DFT results

| crystal | space group | measured | functional | max. atomic moment [μ_B] | net magnetization [T] | ferromagnetic stabilization energy relative to the lowest competing magnetic order [meV per magnetic atom] |
|---|---|---|---|---|---|---|
| KMnF4 | Fdd2 | KMnF4 (P21/c): ordered moment 3.06 μB (for Mn, low temperature, neutron diffraction) | DFT-r2SCAN | 3.19 | 0.55 | 7 |